DFT results

At the r2SCAN level, Ca4In3Sn [P4/mmm] shows a calcium 3d density of states at the Fermi energy per eV per calcium atom of 0.29, an indium 5s density of states at the Fermi energy per eV per indium atom of 0.051, an indium 5p density of states at the Fermi energy per eV per indium atom of 0.47, a tin 5s density of states at the Fermi energy per eV per tin atom of 0.051 and a tin 5p density of states at the Fermi energy per eV per tin atom of 0.48.
At the r2SCAN level, Hf2V3Cr [R-3m] shows a hafnium 5d density of states at the Fermi energy per eV per hafnium atom of 1.38, a vanadium 3d density of states at the Fermi energy per eV per vanadium atom of 1.13 and a chromium 3d density of states at the Fermi energy per eV per chromium atom of 0.91.
According to r2SCAN, Mg4Au2Ge [R-3m] has a gold 5d density of states at the Fermi energy per eV per gold atom of 0.029, a germanium 4s density of states at the Fermi energy per eV per germanium atom of 0.052 and a germanium 4p density of states at the Fermi energy per eV per germanium atom of 0.27.
According to r2SCAN, VCrGaC [P-3m1] has a vanadium 3d density of states at the Fermi energy per eV per vanadium atom of 0.98, a chromium 3d density of states at the Fermi energy per eV per chromium atom of 0.77, a gallium 4s density of states at the Fermi energy per eV per gallium atom of 0.013, a gallium 4p density of states at the Fermi energy per eV per gallium atom of 0.13 and a carbon 2p density of states at the Fermi energy per eV per carbon atom of 0.090.
At the r2SCAN level, ScZnGaAl [Pmmm] shows a scandium 3d density of states at the Fermi energy per eV per scandium atom of 0.55, a zinc 3d density of states at the Fermi energy per eV per zinc atom of 0.011, a gallium 4s density of states at the Fermi energy per eV per gallium atom of 0.015, a gallium 4p density of states at the Fermi energy per eV per gallium atom of 0.18 and an aluminum 3p density of states at the Fermi energy per eV per aluminum atom of 0.19.
At the r2SCAN level, LaGa2Al3 [C2/m] shows a lanthanum 5d density of states at the Fermi energy per eV per lanthanum atom of 0.57, a lanthanum 4f density of states at the Fermi energy per eV per lanthanum atom of 0.11, a gallium 4s density of states at the Fermi energy per eV per gallium atom of 0.046, a gallium 4p density of states at the Fermi energy per eV per gallium atom of 0.21 and an aluminum 3p density of states at the Fermi energy per eV per aluminum atom of 0.22.
At the r²SCAN+rVV10 level, Ta2PdSe2S4 [C2/m] shows a palladium 4d density of states at the Fermi energy per eV per palladium atom of 0.028, a tantalum 5d density of states at the Fermi energy per eV per tantalum atom of 0.12, a selenium 4p density of states at the Fermi energy per eV per selenium atom of 0.017 and a sulfur 3p density of states at the Fermi energy per eV per sulfur atom of 0.027.
At the r2SCAN level, La5Y3S8 [R-3m] shows a lanthanum 5d density of states at the Fermi energy per eV per lanthanum atom of 0.80, a lanthanum 4f density of states at the Fermi energy per eV per lanthanum atom of 0.20, an yttrium 4d density of states at the Fermi energy per eV per yttrium atom of 0.64 and a sulfur 3p density of states at the Fermi energy per eV per sulfur atom of 0.066.
According to r2SCAN, Ba4Zn5Al [I4mm] has a barium 5d density of states at the Fermi energy per eV per barium atom of 0.65, a zinc 3d density of states at the Fermi energy per eV per zinc atom of 0.004 and an aluminum 3p density of states at the Fermi energy per eV per aluminum atom of 0.42.
According to r2SCAN, Ca2Pd5InGe2 [P4/mbm] has a calcium 3d density of states at the Fermi energy per eV per calcium atom of 0.20, a palladium 4d density of states at the Fermi energy per eV per palladium atom of 0.23, an indium 5s density of states at the Fermi energy per eV per indium atom of 0.083, an indium 5p density of states at the Fermi energy per eV per indium atom of 0.26, a germanium 4s density of states at the Fermi energy per eV per germanium atom of 0.081 and a germanium 4p density of states at the Fermi energy per eV per germanium atom of 0.52.
According to r²SCAN+rVV10, UScPo3 [Cmcm] has a uranium 6d density of states at the Fermi energy per eV per uranium atom of 0.064, a uranium 5f density of states at the Fermi energy per eV per uranium atom of 0.24, a scandium 3d density of states at the Fermi energy per eV per scandium atom of 0.11 and a polonium 6p density of states at the Fermi energy per eV per polonium atom of 0.022.
At the r2SCAN level, Cu4AuGe [Imma] shows a copper 3d density of states at the Fermi energy per eV per copper atom of 0.11, a gold 5d density of states at the Fermi energy per eV per gold atom of 0.089, a germanium 4s density of states at the Fermi energy per eV per germanium atom of 0.11 and a germanium 4p density of states at the Fermi energy per eV per germanium atom of 0.41.
At the r2SCAN level, MgFeAs [P4/nmm] shows an iron 3d density of states at the Fermi energy per eV per iron atom of 0.090, an arsenic 4s density of states at the Fermi energy per eV per arsenic atom of 0.00 and an arsenic 4p density of states at the Fermi energy per eV per arsenic atom of 0.004.
At the r2SCAN level, SrMgPt [P-62m] shows a strontium 4d density of states at the Fermi energy per eV per strontium atom of 0.34 and a platinum 5d density of states at the Fermi energy per eV per platinum atom of 0.11.
At the r2SCAN level, Ti12RhGa3 [P4/mmm] shows a titanium 3d density of states at the Fermi energy per eV per titanium atom of 1.05, a rhodium 4d density of states at the Fermi energy per eV per rhodium atom of 0.48, a gallium 4s density of states at the Fermi energy per eV per gallium atom of 0.008 and a gallium 4p density of states at the Fermi energy per eV per gallium atom of 0.11.
At the r2SCAN level, Zr4InGeN2 [P-6m2] shows a zirconium 4d density of states at the Fermi energy per eV per zirconium atom of 0.61, an indium 5s density of states at the Fermi energy per eV per indium atom of 0.021, an indium 5p density of states at the Fermi energy per eV per indium atom of 0.19, a germanium 4s density of states at the Fermi energy per eV per germanium atom of 0.018, a germanium 4p density of states at the Fermi energy per eV per germanium atom of 0.29 and a nitrogen 2p density of states at the Fermi energy per eV per nitrogen atom of 0.066.
At the r2SCAN level, LaSc2Pt2 [I4/mmm] shows a lanthanum 5d density of states at the Fermi energy per eV per lanthanum atom of 2.20, a lanthanum 4f density of states at the Fermi energy per eV per lanthanum atom of 0.15, a scandium 3d density of states at the Fermi energy per eV per scandium atom of 1.25 and a platinum 5d density of states at the Fermi energy per eV per platinum atom of 0.16.
According to r2SCAN, Y5ZnGa2 [I4/mcm] has an yttrium 4d density of states at the Fermi energy per eV per yttrium atom of 0.89, a zinc 3d density of states at the Fermi energy per eV per zinc atom of 0.010, a gallium 4s density of states at the Fermi energy per eV per gallium atom of 0.024 and a gallium 4p density of states at the Fermi energy per eV per gallium atom of 0.32.
According to r2SCAN, Nb3Rh2Pt [P4/mmm] has a niobium 4d density of states at the Fermi energy per eV per niobium atom of 1.03, a rhodium 4d density of states at the Fermi energy per eV per rhodium atom of 0.40 and a platinum 5d density of states at the Fermi energy per eV per platinum atom of 0.28.
At the r2SCAN level, Sc6MgZr [P4/mmm] shows a scandium 3d density of states at the Fermi energy per eV per scandium atom of 1.27 and a zirconium 4d density of states at the Fermi energy per eV per zirconium atom of 1.36.
According to r2SCAN, Y3GeN2 [P63/mmc] has an yttrium 4d density of states at the Fermi energy per eV per yttrium atom of 0.24, a germanium 4s density of states at the Fermi energy per eV per germanium atom of 0.010, a germanium 4p density of states at the Fermi energy per eV per germanium atom of 0.21 and a nitrogen 2p density of states at the Fermi energy per eV per nitrogen atom of 0.012.
According to r²SCAN+rVV10, Ba2Ni2Si [R-3m] has a barium 5d density of states at the Fermi energy per eV per barium atom of 0.63, a nickel 3d density of states at the Fermi energy per eV per nickel atom of 0.41 and a silicon 3p density of states at the Fermi energy per eV per silicon atom of 0.30.
According to r2SCAN, Hf4Zr3 [P63/m] has a hafnium 5d density of states at the Fermi energy per eV per hafnium atom of 0.59 and a zirconium 4d density of states at the Fermi energy per eV per zirconium atom of 0.68.
At the r2SCAN level, NbAu3 [P4/mmm] shows a niobium 4d density of states at the Fermi energy per eV per niobium atom of 1.20 and a gold 5d density of states at the Fermi energy per eV per gold atom of 0.12.
According to r2SCAN, BaAu2In3 [C2/m] has a barium 5d density of states at the Fermi energy per eV per barium atom of 0.45, a gold 5d density of states at the Fermi energy per eV per gold atom of 0.077, an indium 5s density of states at the Fermi energy per eV per indium atom of 0.069 and an indium 5p density of states at the Fermi energy per eV per indium atom of 0.39.
According to r²SCAN+rVV10, La4PtPTe2 [P2/m] has a lanthanum 5d density of states at the Fermi energy per eV per lanthanum atom of 1.10, a lanthanum 4f density of states at the Fermi energy per eV per lanthanum atom of 0.091, a platinum 5d density of states at the Fermi energy per eV per platinum atom of 0.14, a phosphorus 3p density of states at the Fermi energy per eV per phosphorus atom of 0.091, a tellurium 5s density of states at the Fermi energy per eV per tellurium atom of 0.013 and a tellurium 5p density of states at the Fermi energy per eV per tellurium atom of 0.087.
According to r²SCAN+U+rVV10, KCuSbI6 [C2] has a copper 3d density of states at the Fermi energy per eV per copper atom of 0.21, an antimony 5s density of states at the Fermi energy per eV per antimony atom of 0.38, an antimony 5p density of states at the Fermi energy per eV per antimony atom of 0.11 and an iodine 5p density of states at the Fermi energy per eV per iodine atom of 0.39.
According to r2SCAN, Ir7Al [Fm-3m] has an iridium 5d density of states at the Fermi energy per eV per iridium atom of 0.64 and an aluminum 3p density of states at the Fermi energy per eV per aluminum atom of 0.12.
At the r2SCAN level, CeMnSi [P4/nmm] shows a cerium 5d density of states at the Fermi energy per eV per cerium atom of 0.24, a cerium 4f density of states at the Fermi energy per eV per cerium atom of 0.47, a manganese 3d density of states at the Fermi energy per eV per manganese atom of 0.20 and a silicon 3p density of states at the Fermi energy per eV per silicon atom of 0.064.
According to r2SCAN, Y3Sc2Ge3 [P63/mcm] has an yttrium 4d density of states at the Fermi energy per eV per yttrium atom of 0.52, a scandium 3d density of states at the Fermi energy per eV per scandium atom of 0.92, a germanium 4s density of states at the Fermi energy per eV per germanium atom of 0.006 and a germanium 4p density of states at the Fermi energy per eV per germanium atom of 0.066.
According to r2SCAN, NbRh4Ga3 [Pmma] has a niobium 4d density of states at the Fermi energy per eV per niobium atom of 0.83, a rhodium 4d density of states at the Fermi energy per eV per rhodium atom of 0.62, a gallium 4s density of states at the Fermi energy per eV per gallium atom of 0.017 and a gallium 4p density of states at the Fermi energy per eV per gallium atom of 0.22.
According to r²SCAN+rVV10, Nb3Ir2Se10 [P-1] has an iridium 5d density of states at the Fermi energy per eV per iridium atom of 0.35, a niobium 4d density of states at the Fermi energy per eV per niobium atom of 0.44 and a selenium 4p density of states at the Fermi energy per eV per selenium atom of 0.23.